Simulation summary

Pd9CuSn2 (P4/mmm) by r2SCAN meta-GGA → product of resistivity and electron mean free path along the least favourable axis 14.2 ×10⁻¹⁶ Ω m²